When LiSrBi in Pnma is calculated with a fit to the RPA's screening (on r2SCAN's bands), the reciprocal screening length is 1.11 Å⁻¹. When spinel zinc rhodate is calculated with a fit to the RPA's screening (on r2SCAN's bands), the reciprocal screening length is 1.45 Å⁻¹. When Rb2Te2 in Pbam is calculated with a fit to the RPA's screening (on r2SCAN's bands), the reciprocal screening length is 1.13 Å⁻¹. We ran a fit to the RPA's screening (on r2SCAN's bands) on Zr3Ba4O10 in I4/mmm and found that its reciprocal screening length is 1.39 Å⁻¹.